Computed values

We ran DFT-r2SCAN on cubic intermetallic YNi4Zn [F-43m] and found that its energy above hull (E_hull) is 16 meV per atom, its cohesive energy is 4.37 eV per atom, its N(E_F) is 0.62 per eV per atom, its γ_bare is 8.70 mJ/(mol K²) and its ρ is 8.05 g/cm3.